* Fe4Zn3GaAl4 [Imm2]: DFT (LDA) (remark: doubtful: it includes the strain energy of another functional's geometry) enthalpy of mixing ΔH$_{mix}$ from the I4mm end members FeGaAl and FeZnAl -2.125 meV atom⁻¹